Computed values

Calculations on Sr<sub>3</sub>Lu(BO<sub>3</sub>)<sub>3</sub> (R-3) with HSE06 hybrid DFT yield a calculated energy band gap of 6.57 eV.
With r2SCAN meta-GGA, we obtain for CsMoO<sub>2</sub>(NO<sub>3</sub>)<sub>3</sub> (C2) a number of electrons in occupied 2p states per O atom of 4.5 and a band center ε_2p − E<sub>VBM</sub> of occupied O states of -2.82 eV.
With r2SCAN meta-GGA, we obtain for Au<sub>2</sub>NbGa (P4/mmm) a density of states at the Fermi level with spin-orbit coupling of 0.45 per eV per atom.
With r2SCAN+rVV10, we obtain for La<sub>4</sub>GeAs<sub>2</sub>Te (P2/m) a rigidity modulus of 37.8 GPa, an elastic modulus of 95.0 GPa, a Poisson coefficient of 0.26, a mass density of 6.11 g/cm3, a bulk modulus B of 65.3 GPa and an elastic anisotropy index Aᵁ of 1.3.